Computed values

TiTaAl6 (C2/m); PBEsol; theoretical E_g: 0.0 eV
Mg14ZnSb (P-6m2); r²SCAN; ε″ (interband, 0.5 eV): 182; ε″ (interband, 0.75 eV): 117; ε″ (interband, 1 eV): 81; ε″ (interband, 1.25 eV): 55; ε″ (interband, 1.5 eV): 36; ε″ (interband, 2 eV): 17
CsLuP2Se7 (C2); r2SCAN+rVV10; EFG V_zz (Cs): 5.10 ×10²¹ V/m²; asymmetry parameter η of the Cs EFG tensor: 0.70; Cs NQCC (absolute value): 0.423 MHz; Cs NQR frequency ν_NQR (highest line): 0.086 MHz; EFG V_zz (Lu): 4.72 ×10²¹ V/m²; asymmetry parameter η of the Lu EFG tensor: 0.93
YInTa2O8 (P2); PBEsol; optical transition energy (median): 7.804 eV
C2H8Cl6CuNZr (P21/c); r2SCAN+rVV10; pressure derivative of the band gap: 19.3 meV/GPa; theoretical bandgap volume deformation potential α_V: -0.31 eV; theoretical V(∂E_g^dir/∂V): -0.22 eV; bulk modulus: 16.1 GPa
Be2CdZnSe4 (R3m); HSE06; conduction-band effective mass: 0.18 m₀
Cs2Nb3O5Cl7 (C2/c), 300 K; r2SCAN+rVV10; lattice thermal conductivity κ_L of an individual 100 nm crystallite along the a axis: 0.49 W/mK; lattice thermal conductivity κ_L of an individual 100 nm crystallite along the b axis: 0.83 W/mK; phonon thermal conductivity in the c direction inside one 100 nm grain: 0.94 W/mK
La2NiPd4Sb3 (P-4m2); r²SCAN; average Bader charge of La: 1.61 e; average Bader charge of Ni: -0.01 e; average Bader charge of Pd: -0.71 e; average Bader charge of Sb: -0.12 e
ZrRh2IrB (P4/mmm); r²SCAN; N(E_F) with SOC: 0.04 per eV per atom; cohesive energy including spin-orbit coupling: 6.49 eV atom⁻¹
CdAu2O4 (I41/a); r2SCAN+U; net magnetization: 0.0 μB per atom
Sn2Pb2S2TeSe (Pm), -1.2% axial strain in the [100] direction; r2SCAN+rVV10; E(ε) − E(0): 0.318 meV per atom; uniaxial stress σ (positive in tension): -0.304 GPa
NaV3O6 (P-6); r²SCAN; ΔH_f: -2.5 eV atom⁻¹
Ba3SrIr2O9 (C2/c), neutral Ba-site vacancy (V_Ba), Wyckoff site 8f, x = 0.01, y = 0.33, z = 0.59, Ba-rich chemical potential; r²SCAN; unrelaxed defect formation energy: 7.76 eV
CaSn4Te5 (I4/mmm); r2SCAN+rVV10; energy above the convex hull: 10 meV per atom; atomisation energy per atom: 3.46 eV atom⁻¹; density ρ: 6.00 g/cm³; formation energy E_f calculated with spin–orbit coupling (SOC): -0.589 eV atom⁻¹
TiW2N (P4/nmm); r²SCAN; ΔH_f: -0.8 eV atom⁻¹
RhGe2 (Fm-3m); rMS-RPBEl; ΔH_f: -0.4 eV atom⁻¹
Sc2VPd9 (P4/mmm); r2SCAN with spin–orbit coupling; magnetocrystalline anisotropy K: -0.19 MJ/m³; MCA energy: -0.22 meV per magnetic atom
FePt9Cu2 (P4/mmm); r²SCAN (remark: not the ground state); density of states within about 0.4 eV of the Fermi energy: 0.812 states/eV per atom; spin polarisation of the electronic states near the Fermi level: -9.17 %; maximum spin magnetic moment on a single atom: 3.565 μ_B
Zr3Ti3N (Fd-3m); r²SCAN; average Bader charge of Zr: 0.88 e; average Bader charge of Ti: -0.24 e; average Bader charge of N: -1.93 e
chromium orthoniobate (C2/m); r2SCAN+U; magnetic transition temperature (MFA): 72 K; asymptotic Curie temperature: 56 K; magnon bandwidth: 21 meV; largest spin-wave velocity: 2.1 km/s; minimum magnon velocity v_min: 0.34 km/s
C7H10N2O2 (P-1); r2SCAN+rVV10; energy above the convex hull: 230 meV per atom; atomisation energy per atom: 4.63 eV atom⁻¹; density ρ: 1.39 g/cm³
Sr2Zr3O8 (C2/m), substitutional Al on the Zr site (Al_Zr), crystallographic site 2a located at 0, 0, 0; r2SCAN with HSE06 band edges (remark: further charges may be stable); full width at half maximum of the emission band at 300 K for electron capture at charge 0: 0.76 eV
Ca8La (I4/mmm); r²SCAN; average Bader charge of Ca: 0.51 e; average Bader charge of La: -3.75 e
Sr2CdAs2 (Cmc21); HSE06+D3; theoretical smallest direct gap: 1.40 eV; density ρ: 5.34 g/cm³; decomposition energy ΔE_d (compound minus competing phases): -57 meV per atom
indium phosphide (111)A on a RbErS2(0001) substrate, coincidence cell 3; r2SCAN+rVV10 with HSE06 band edges (remark: 4f levels left out); valence band offset of InP with respect to RbErS2: -1.02 eV; conduction band offset of InP with respect to RbErS2: -2.80 eV
RbS2IO8 (C2/m); r²SCAN; theoretical direct gap E_g,dir with spin-orbit coupling included: 3.17 eV
film of titanium(10-11) on sodium tetrafluoroaluminate (010); r2SCAN+rVV10 with HSE06 band edges (remark: this method failed a lab check: a barrier's change between two metals on one substrate); electron Schottky barrier: 1.75 eV; hole Schottky barrier: 7.55 eV
La2O2Te (I4/mmm), holes; r2SCAN with spin–orbit coupling; maximum power factor divided by relaxation time at 300 K with a Seebeck coefficient magnitude of at least 100 μV/K: 30 ×10¹⁰ W/(m K² s)
NiZn2 (Cmcm); r²SCAN; atomic volume: 12 Å^3/atom
Y2MnCuC (P4/mmm); r²SCAN; EFG V_zz (Cu): 0.45 ×10²¹ V/m²; asymmetry parameter η of the Cu EFG tensor: 0.00; Cu NQCC (absolute value): 2.40 MHz; Cu NQR frequency ν_NQR (highest line): 1.20 MHz; EFG V_zz (C): -1.20 ×10²¹ V/m²; asymmetry parameter η of the C EFG tensor: 0.00
ZrHgS2 (R-3m); PET-OMAD-S (machine-learned potential); single-crystal elastic constant C44: 4.61 GPa; Poisson's ratio from the Hill-averaged bulk and shear moduli: 0.247
Ba3Al2N4 (C2/c), 600 K; r²SCAN; percentage ratio of third-order to harmonic forces under classical thermal sampling: 22; Γ_4ph as a percentage of Γ_total for heat-carrying phonons: 20; wave-like tunneling share of κ_L in percent: 41